Q: What does r2SCAN+rVV10, calibrated give for orthorhombic AlSnF5 (space group Imma)?
A: The ¹¹⁹Sn isomer shift is 1.83 mm/s.